{"compound": "AgTe₄ (100) surface", "space_group": "C2", "method": "r²SCAN+rVV10", "surface energy [J/m2]": 0.3}